Task: estimate the DFT (r2SCAN) result for ScGeTe (#129).
Answer: interband ε2 at 0.5 eV 43, interband ε2 at 0.75 eV 21, interband ε2 at 1 eV 9.5, interband ε2 at 1.25 eV 15, interband ε2 at 1.5 eV 12 and interband ε2 at 2 eV 9.3

Task: estimate the DFT (r2SCAN) result for Au2ZrSc (#123).
Answer: modulus of the Zr atomic spin moment with SO coupling 0.48 Bohr magnetons and total spin magnetic moment with spin-orbit coupling 0.77 μB per formula unit

Q: What does DFT (r2SCAN) give for FeMn4V3 (#123)?
A: The Drude plasma frequency is 3.40 eV, the vF,rms is 2.93 ×10⁵ m/s, the figure of merit ρ0λ is 14.1 ×10⁻¹⁶ Ω m², the smallest principal plasma frequency is 2.77 eV, the highest plasma frequency ωp in any direction is 3.68 eV and the product of bulk resistivity and mean free path (ρ0λ) along the optimal axis is 11.4 ×10⁻¹⁶ Ω m².

Q: What does DFT (r2SCAN) give for RuBiSr2O6 (#14) (at T = 300 K)?
A: The cubic anharmonicity of the forces at classical thermal amplitudes as a percentage of the harmonic term is 18, the percentage share of four-phonon interactions in the scattering of heat-conducting phonons is 18 and the off-diagonal contribution to lattice thermal conductivity in percent is 42.

Q: What does DFT (r2SCAN) give for Mg8RuPd2 (Immm)?
A: The closest Mg–Pd contact distance is 2.73 Å, the closest Mg–Ru contact distance is 2.78 Å and the distance between nearest magnesium atoms is 2.82 Å.

Task: estimate the hybrid DFT (HSE06) result for Ti2MnO6 (#141).
Answer: heat of formation -2.65 eV per atom

Q: What does r2SCAN+rVV10 give for BeZn2CdS4 (#121)?
A: The shear modulus G is 35 GPa and the E is 91 GPa.

Q: What does hybrid DFT (HSE06) give for CrRh2 (I4/mmm)?
A: The average DOS within approximately ±0.2 eV of the Fermi level is 0.631 states/eV per atom, the ⟨vF⟩ is 6.128 10⁵ m/s, the Hill-averaged shear modulus GH is 148.8 GPa, the VRH-averaged elastic modulus E is 380.9 GPa, the elastic stiffness coefficient c11 is 586.9 GPa and the elastic stiffness coefficient c12 is 116.6 GPa.

Task: estimate the r2SCAN+D3(BJ) result for La4TeSe3Cl4 (#42).
Answer: electron effective mass 1.72 mₑ

Task: estimate the r2SCAN with HSE06 band edges result for a nitrogen substitutional on oxygen in NbAlSr4O8 (#14) (Wyckoff position 4e (0.05, 0.71, 0.87), at the chemical potential limit most favorable to the defect).
Answer: E_form (EF at midgap) 1.50 eV

Task: estimate the r2SCAN+rVV10 result for cubic CoSi2 (110)/rock-salt MgO (100).
Answer: shortest interfacial contact distance 2.21 Å and interface dipole potential step ΔV 1.57 eV

Q: What does hybrid DFT (HSE06) give for a carbon substitutional on nitrogen paired with a phosphorus substitutional on silicon in β-Si3N4 (remark: shallow levels aren't counted)?
A: The highest stable charge state q_max is 2 e.

Task: estimate the the study of a defect (r2SCAN, against HSE06's band edges) result for a bismuth vacancy defect in beta-NbBiO4.
Answer: defect formation energy (DFE) with EF at the center of the band gap, under defect-favoring growth conditions 1.38 eV

Task: estimate the PET-OMAD-S (machine-learned potential) result for IrRh2V (#123).
Answer: lowest Γ-point phonon frequency excluding acoustic modes (imaginary reported as negative) 128.8 cm-1

Q: What does hybrid DFT (HSE06) give for MgBaPH (#186)?
A: The lowest Γ-point phonon frequency excluding acoustic modes (imaginary reported as negative) is 67.93 cm-1.

Task: estimate the LAK result for AgBi4LaS8 (#160) (remark: doubtful: it includes the strain energy of another functional's geometry).
Answer: heat of formation -0.76 eV per atom